Computed values

Zr₂GeAsTe₂ (No. 115) | r²SCAN+rVV10 | crystal density: 6.84 g/cm³ | signed distance to the hull of all other phases (positive above): 16 meV atom⁻¹ | cohesive energy (E_coh): 4.99 eV per atom | electronic density of states at the Fermi level N(EF): 0.25 per eV per atom